compound & symmetry & method & resistivity–mean free path product along the worst axis [×10⁻¹⁶ Ω m²] \\
\hline
LaAu$_{2}$Ga$_{3}$ & P6/mmm & r²SCAN & 13.7 \\
Y$_{2}$Pd$_{3}$ & Immm & r²SCAN & 17.1 \\